Simulation summary

## Sr2GdO4 (Pbam, #55), V_Sr×, Sr-rich conditions
DFT-r2SCAN results
unrelaxed formation energy: 9.44 eV
change of net moment: 0.0 μB